Computed values

With r²SCAN, we obtain for BaF6Nb (P-1, no. 2) a unit cell volume of 117.8 Å³ and a number of formula units Z of 1.
Calculations on GePb3Sn2 (Imm2, no. 44) with PBE yield a unit cell volume of 460.1 Å³, a number of formula units Z of 2 and a volume per atom of 38.35 Å³.
Calculations on BaCu2O2 (I41/amd, no. 141) with SevenNet-l3i5 (machine-learned potential) yield a unit cell volume of 340.5 Å³ and a number of formula units Z of 4.
With rev-vdW-DF2, we obtain for S6Ti2W (P-6m2, no. 187) a unit cell volume of 171.1 Å³ and a number of atoms in the cell of 9.
With r2SCAN-L, we obtain for AsBr2Cl4Cs2Na (I4/mmm, no. 139) a unit cell volume (20 atoms) of 608.7 Å³ and a volume per atom of 30.43 Å³.
Calculations on Ag3Pt2 (P42/m, no. 84) with r²SCAN yield a unit cell volume of 163.6 Å³ and a number of atoms in the cell of 10.
Calculations on P2Ru2Y (I4/mmm, no. 139) with LDA yield a unit cell volume of 149.7 Å³ and a number of formula units Z of 2.
Calculations on chalcopyrite silver indium sulfide (I-42d, no. 122) with SCAN0 yield a unit cell volume (16 atoms) of 387.9 Å³.
Calculations on Ag2Te (P63/mmc) with r²SCAN yield a unit cell volume (Z = 2) of 138.2 Å³ and a volume per atom of 23.04 Å³.
Calculations on AlPO4 (P21) with r²SCAN yield a unit cell volume (12 atoms) of 184.0 Å³.
Calculations on O5TaV (I4mm, no. 107) with PBE yield a unit cell volume of 242.6 Å³, a number of formula units Z of 2 and a volume per atom of 17.33 Å³.
Calculations on MgPr2Ni2 (P4/mbm) with PBE yield a unit cell volume (Z = 2) of 221.6 Å³ and a volume per atom of 22.16 Å³.